Calculated properties

When Ia-3 Y2O3(110) on Pm-3m SrTiO3(110) is calculated with r²SCAN+rVV10 with HSE06 band edges, the valence offset (film less substrate) is 0.506 eV and the conduction offset (film less substrate) is 2.85 eV.

We ran r²SCAN+rVV10 with HSE06 band edges on a SrBi2Ta2O9(100)/Cu2ZnSnS4(100) junction, fit 2 and found that its valence offset (film less substrate) is -2.34 eV and its conduction offset (film less substrate) is 0.0619 eV.

We ran r²SCAN+rVV10 with HSE06 band edges on a NaCl(100)/CsAu(110) junction, fit 3 and found that its valence offset (film less substrate) is -3.96 eV and its conduction offset (film less substrate) is 1.66 eV.

When Pnma LaCrO3(001) on Pm-3m LaAlO3(110) is calculated with r²SCAN+rVV10 with HSE06 band edges, the valence offset (film less substrate) is 0.950 eV and the conduction offset (film less substrate) is 0.488 eV.

We ran r²SCAN+rVV10 with HSE06 band edges on Fm-3m CaS(100) on Fdd2 Ba3P4(110) and found that its valence offset (film less substrate) is -1.92 eV and its conduction offset (film less substrate) is 0.409 eV.

When an AlGaN2(010) [wurtzite (10-10)]/KCl(100) junction is calculated with r²SCAN+rVV10 with HSE06 band edges, the valence offset (film less substrate) is 1.94 eV and the conduction offset (film less substrate) is -0.270 eV.

We ran r²SCAN+rVV10 with HSE06 band edges on a Xe(100)/In4Te3(010) junction and found that its valence offset (film less substrate) is -3.60 eV and its conduction offset (film less substrate) is 2.91 eV.

When an AlP(110)/SrMg2As2(0001) junction is calculated with r²SCAN+rVV10 with HSE06 band edges, the valence offset (film less substrate) is -0.515 eV and the conduction offset (film less substrate) is -0.107 eV.